{"formula": "KSr₂TiCl₈", "sg": "P2/m, monoclinic", "xc": "r2SCAN+U+rVV10", "net magnetic moment per formula unit [μB]": 1.00}
{"formula": "RuOCl4", "sg": "I4", "xc": "HSE06+D3", "net magnetic moment per formula unit [μB]": 0.00}
{"formula": "Li₃PO₂S₂", "sg": "Pbca, orthorhombic", "xc": "r2SCAN+rVV10", "net magnetic moment per formula unit [μB]": 0.00}
{"formula": "Ag₃PSe₄", "sg": "Pmn2₁, orthorhombic", "xc": "r2SCAN+rVV10", "net magnetic moment per formula unit [μB]": 0.00}
{"formula": "Dy₂NiSi₂", "sg": "C2/m, monoclinic", "xc": "r2SCAN+rVV10", "remark": "4f moments left out; the magnetic order is undecided", "net magnetic moment per formula unit [μB]": 0.62}
{"formula": "Ba₇Hf₄Nb₂O₁₉", "sg": "I4/mmm, tetragonal", "xc": "DFT (r2SCAN)", "net magnetic moment per formula unit [μB]": 0.00}
{"formula": "CuTaS3", "sg": "Pnma", "xc": "DFT (r2SCAN)", "net magnetic moment per formula unit [μB]": 0.00}
{"formula": "FrLaF₄", "sg": "Pnma, orthorhombic", "xc": "DFT (r2SCAN)", "net magnetic moment per formula unit [μB]": 0.00}
{"formula": "Y₂Fe₂Si₂B", "sg": "C2/m, monoclinic", "xc": "DFT (r2SCAN)", "net magnetic moment per formula unit [μB]": 0.00}
{"formula": "Zr₂Fe₃Ni", "sg": "P1, triclinic", "xc": "DFT (r2SCAN)", "remark": "the magnetic order is undecided", "net magnetic moment per formula unit [μB]": 5.51}
{"formula": "Zn3BeO4", "sg": "I-42m", "xc": "DFT (r2SCAN)", "net magnetic moment per formula unit [μB]": 0.00}
{"formula": "Bi₂Th₃O₈I₂", "sg": "R3̄m, rhombohedral", "xc": "r2SCAN+rVV10", "net magnetic moment per formula unit [μB]": 0.00}